First-principles data

We ran DFT (r2SCAN) on cobalt platinum oxide (CoPt$_3$O$_6$) (P2$_1$/m) and found that its B$_0$ is 72 GPa.
When NbOBr$_2$ (niobium oxide dibromide) (C2) is calculated with r2SCAN + spin-orbit coupling, the r2SCAN gap with SOC is 1.07 eV.
When cesium mercury iodide (Cs$_2$Hg$_3$I$_8$) (Cm) is calculated with DFT (PBEsol), the cell length a is 7.342 Å, the lattice parameter b is 21.845 Å, the cell parameter along the c axis is 7.683 Å and the lattice angle β is 109.72 °.
When barium manganese oxide (Ba$_2$MnO$_4$) (I4/mmm) (at 600 K) is calculated with r2SCAN+U, the phononic part of the thermal conductivity is 3.0 W m⁻¹ K⁻¹, the κ$_{lat}$ without phonon-isotope scattering is 3.0 W m⁻¹ K⁻¹, the lattice thermal conductivity including grain-boundary scattering (100 nm grains) is 2.6 W m⁻¹ K⁻¹, the lattice thermal diffusivity (D$_{lat}$) is 1.1 mm²/s, the isochoric heat capacity Cv is 2.70 MJ/(m³ K) and the anharmonic phonon linewidth as a percentage of phonon frequency (weighted by heat capacity) is 7.3.
We ran DFT (PBEsol) on strontium tantalum oxide (Sr$_2$TaO$_4$) (I4/mmm) (-1.5% uniaxial strain along [100]) and found that its volume is 14.3 Å^3/atom.
We ran r2SCAN+rVV10 on Ge$_5$As$_2$Te$_8$ (P-3m1) and found that its asymmetry parameter η of the As EFG tensor is 0.00.
When Au$_2$InSn intermetallic (R3m) is calculated with DFT (PBEsol), the volume is 22.4 Å^3/atom.
When Rh$_5$IrPt$_6$ intermetallic (Immm) is calculated with DFT (r2SCAN), the density of states at the Fermi level with spin-orbit coupling is 1.42 per eV per atom and the cohesive energy with SOC is 5.31 eV/atom.
When C40 TaSi2 (P6422) is calculated with vdW-DF3-opt1, the average DOS within approximately ±0.2 eV of the Fermi level is 0.369 states/eV per atom.
When a Cu dopant on a Bi site in rhombohedral perovskite BiAlO$_3$ (1 in 8) is calculated with DFT (r2SCAN), the total magnetic moment per cell is 2 μ_B and the largest atomic spin magnetic moment is 0.844 μ_B.
We ran r2SCAN+rVV10 on PrHBr$_2$ (R3m) (remark: 4f levels left out) and found that its calculated direct gap E$_g$^dir is 4.08 eV.
We ran r2SCAN+rVV10 on Ga$_2$Te$_5$ (digallium pentatelluride) (Pnnm) and found that its volume is 33.0 Å^3/atom.
We ran HSE06 + spin-orbit coupling on Ag$_2$Ga$_2$TeSe$_3$ (C2) and found that its σ/τ (undoped, best-conducting axis, 900 K) is 0.0014 ×10¹⁸ per Ω m s, its σ$_2$/τ (undoped, 900 K) is 0.0013 ×10¹⁸ per Ω m s and its undoped electrical conductivity over relaxation time along the third principal axis at 900 K is 0.0013 ×10¹⁸ per Ω m s.
When ZrInBi (P4/nmm) is calculated with r2SCAN+rVV10, the PDOS(E$_F$) of zirconium 4d orbitals per eV per atom of Zr is 0.60, the PDOS(E$_F$) of indium 5s orbitals per eV per atom of In is 0.089, the PDOS(E$_F$) of indium 5p orbitals per eV per atom of In is 0.36, the PDOS(E$_F$) of bismuth 6s orbitals per eV per atom of Bi is 0.039 and the PDOS(E$_F$) of bismuth 6p orbitals per eV per atom of Bi is 0.15.
When TiZrIn intermetallic (I4mm) (on the lattice of ScZrIn) is calculated with hybrid DFT (HSE06), the calculated bandgap is 0.00 eV.
We ran DFT (r2SCAN) on TaCr$_2$ intermetallic (Fd-3m) and found that its PDOS(E$_F$) of tantalum 5d orbitals per eV per atom of Ta is 0.54 and its PDOS(E$_F$) of chromium 3d orbitals per eV per atom of Cr is 0.88.
We ran HSE12s on the (001) surface of Au$_3$Cu intermetallic (Pmmn) (9.8 Å film) and found that its calculated bandgap is 0.00 eV. When bulk Au3Cu (ordered L1_2, Pm-3m) is measured, the band gap is 0 eV (metallic, no gap).
We ran DFT (r2SCAN) on molybdenum sulfide (Mo$_3$S$_4$) (P-1) and found that its elastic tensor component C$_{24}$ is -16.2 GPa, its elastic tensor component C$_{25}$ is -2.4 GPa, its elastic tensor component C$_{26}$ is -2.6 GPa, its elastic tensor component C$_{34}$ is 29.0 GPa, its elastic tensor component C$_{35}$ is 1.7 GPa and its elastic tensor component C$_{36}$ is 1.7 GPa.
We ran r2SCAN with HSE06 band edges on a vacant Zr site in ordered Hf$_{0.25}$Zr$_{0.75}$O$_2$ (I-42m) (site 2b at 0 0 0.5, in the growth that favours it most) and found that its formation energy (charge -4, Fermi level at VBM) is 13.30 eV.
We ran DFT (r2SCAN) on Sr$_3$Ga$_2$Al$_4$ intermetallic (C2/m) and found that its perceptual lightness L* is 81, its color coordinate a* is -2, its CIELAB b* is 0.00 and its CIELAB chroma C* is 2.
We ran DFT (r2SCAN) on Cu$_3$GeO$_2$(PO$_4$)$_2$ (P2$_1$/m) (at 300 K) and found that its isochoric heat capacity Cv is 2.52 MJ/(m³ K).
We ran hybrid DFT (HSE06) on silver ruthenium oxide (Ag$_2$Ru$_2$O$_7$) (C2/m) and found that its largest unsigned sphere-projected magnetic moment among ruthenium sites is 0.74 μ_B and its largest unsigned sphere-projected magnetic moment among oxygen sites is 0.18 μ_B.
When cesium strontium cadmium fluoride (Cs$_3$SrCd$_2$F$_9$) (P-3m1) is calculated with DFT (r2SCAN), the E$_{hull}$ is 11 meV/atom, the E$_{coh}$ per atom is 3.97 eV/atom and the ρ$_{calc}$ is 5.12 g/cm^3.
When tantalum tungsten selenide (TaW$_3$Se$_8$) (Imm2) (+1% uniaxial strain along [100]) is calculated with rev-vdW-DF2, the average DOS within approximately ±0.4 eV of the Fermi level is 0.304 states/eV per atom, the strain energy is 0.998 meV/atom and the σ$_{uniaxial}$ (tensile > 0) is 1.643 GPa.
When Y$_4$Ir$_3$Au intermetallic (P4/mmm) is calculated with DFT (r2SCAN), the net spin moment is 0.07 μB/atom.
We ran HSE06 + spin-orbit coupling on CaSn5Te6 (C2/m) and found that its intrinsic conductivity per unit relaxation time (σ/τ) at T = 300 K is 3.1e-05 ×10¹⁸ per Ω m s, its intrinsic conductivity per unit relaxation time (σ/τ) at T = 600 K is 0.019 ×10¹⁸ per Ω m s and its intrinsic conductivity per unit relaxation time (σ/τ) at T = 900 K is 0.27 ×10¹⁸ per Ω m s.
We ran HLE17 on MgPb$_2$SSe$_2$ (Cmc2$_1$) and found that its average electron effective mass is 0.27 mₑ.
When a W antisite on the Ca site in scheelite-type calcium tungstate is calculated with r2SCAN with HSE06 band edges, the unpaired-electron count n$_{unp}$ at a net charge of -2 is 0.00 and the unpaired-electron count n$_{unp}$ at a net charge of -3 is 1.
We ran DD-RSH-CAM on O vacancy in MgGa4O7 (C2/c) (site 4e at 0 0.45 0.25) (remark: further charges may be stable) and found that its ε(2+/0) − E$_v$ is 4.50 eV and its E$_c$ − ε(2+/0) is 1.99 eV.
When interstitial H in α-Al2O3 (R-3c) is calculated with hybrid DFT (HSE06), the ε(1+/1-) − E$_v$ is 5.49 eV and the E$_c$ − ε(1+/1-) is 2.62 eV.
When BeP2 (P41212) is calculated with DFT (r2SCAN), the shortest Be–P distance is 2.16 Å.
We ran DFT (r2SCAN) on ScZrGa (Fmmm) and found that its elastic tensor component C$_{11}$ is 134 GPa, its elastic tensor component C$_{12}$ is 54.0 GPa, its elastic tensor component C$_{13}$ is 69.7 GPa, its elastic tensor component C$_{22}$ is 162 GPa, its elastic tensor component C$_{23}$ is 50.3 GPa and its elastic tensor component C$_{33}$ is 162 GPa.